Simulation summary

beta-bismuth orthoniobate / DFT (r2SCAN) / total magnetic moment per formula unit 0.00 μB
SrCuCoF₇ [C2/c, No. 15] / r²SCAN+U / total magnetic moment per formula unit 0.00 μB
Sc₄Ni₂Hg₅ [I4/mmm, No. 139] / DFT (r2SCAN) / total magnetic moment per formula unit 0.00 μB
Sb₂OSeS [P1̄, No. 2] / HSE06+D3 / total magnetic moment per formula unit 0.00 μB
Ba₄As₂Se [Pbam, No. 55] / DFT (r2SCAN) / total magnetic moment per formula unit 0.00 μB
TiOI [Pmmn, No. 59] / r²SCAN+U+rVV10 / total magnetic moment per formula unit 1.00 μB
ScPb₆As₇ [R3̄, No. 148] / revTPSS / total magnetic moment per formula unit 0.00 μB
RbNiPdF₅ [Amm2, No. 38] / r²SCAN+U / total magnetic moment per formula unit 0.00 μB
Rh₃SbTe₂ [P6₃/mmc, No. 194] / r²SCAN+rVV10 / total magnetic moment per formula unit 0.00 μB
WMnB [P6̄2m, No. 189] / DFT (r2SCAN) / total magnetic moment per formula unit 0.3 μB
chalcopyrite-type LiPN₂ / hybrid DFT (HSE06) / total magnetic moment per formula unit 0.00 μB
Er₂SI₂ [R3̄m, No. 166] / rev-vdW-DF2 (remark: 4f moments left out) / total magnetic moment per formula unit 0.00 μB
Sr₃CaBi₁₂ [Im3̄m, No. 229] / r²SCAN+rVV10 / total magnetic moment per formula unit 0.00 μB
Fe₂CoNi [Imm2, No. 44] / DFT (PBE) (remark: another spin order may be lower) / total magnetic moment per formula unit 7.25 μB
HfNb₂MnP₂ [Pmn2₁, No. 31] / RPBE (remark: another spin order may be lower) / total magnetic moment per formula unit 1.90 μB
Mn₂Co₃Ni₅ [P4/mmm, No. 123] / optPBE-vdW (remark: another spin order may be lower) / total magnetic moment per formula unit 11.03 μB
lanthanum lutetium oxide [R3̄, No. 148] / DFT (r2SCAN) / total magnetic moment per formula unit 0.00 μB
BiNb6Te8 [P-3] / DFT (r2SCAN) / total magnetic moment per formula unit 0.00 μB
Zr4CuO2 [Cmcm] / DFT (r2SCAN) / total magnetic moment per formula unit 0.00 μB
Fe₅Co₂Ni₅ [C2/m, No. 12] / r²SCAN+rVV10 (remark: another spin order may be lower) / total magnetic moment per formula unit 21.50 μB
Mo₂FePt₉ [P4/mmm, No. 123] / HSE12 (remark: another spin order may be lower) / total magnetic moment per formula unit 9.31 μB
VS₂Br₂ [P1̄, No. 2] / r²SCAN+rVV10 / total magnetic moment per formula unit 0.00 μB
Ag₈BiCd₁₆Al₇S₃₂ [I4̄2m, No. 121] / r²SCANh / total magnetic moment per formula unit 0.00 μB
Mg₇CuO₈ [P4/mmm, No. 123] / DFT (PBEsol) (remark: other calculations of this phase find no net moment) / total magnetic moment per formula unit 0.53 μB